r2SCAN+rVV10 run on Ag₂CdSnSTe₃ [#8], -3% [010] uniaxial strain, lateral dimensions fixed finished: E_strain = 6.146 meV/atom, uniaxial stress (tension positive) = -2.141 GPa
DFT (r2SCAN) run on LiCuO [I4/mmm] (remark: without LO-TO splitting) finished: highest-frequency Γ mode without LO–TO splitting = 627 cm-1
GW (G₀W₀@r2SCAN) run on 2H-MoSe2 [P63/mmc] finished: calculated VBM–CBM gap = 1.28 eV; vs experimental value: band gap = 1.06 eV (single crystal, indirect, photocurrent spectroscopy)
r2SCAN+U run on CeZrF₇ [#4] finished: elastic constant C11 = 77.8 GPa, elastic constant C12 = 49.6 GPa, elastic constant C13 = 24.3 GPa, elastic constant C22 = 56.6 GPa, elastic constant C23 = 16.9 GPa, elastic constant C33 = 113 GPa
DFT (r2SCAN) run on LaAl(PO₄)₂ [#147], at T = 600 K finished: phonon thermal conductivity in the a direction inside one 100 nm grain = 2.2 W/m·K, b-axis lattice thermal conductivity of a single 100 nm grain = 2.2 W/m·K, phonon thermal conductivity in the c direction inside one 100 nm grain = 1.5 W/m·K
PET-OMat-S (machine-learned potential) run on zinc oxide [#156], (0001) plane strained biaxially by -2.4% finished: lowest q = 0 optical phonon frequency ν_opt (minus sign if imaginary) = 55.98 cm-1
DFT (r2SCAN) run on YInWO₆ [#102] finished: powder SHG coefficient = 3.53 pm/V, d_max for E(2ω) ∥ E(ω) = 4.20 pm/V, Miller coefficient = 0.071 pm/V
PET-MAD-S 1.6 (machine-learned potential) run on FrRb₂Br₃ [#164] finished: average volume per atom = 45.1 A^3/atom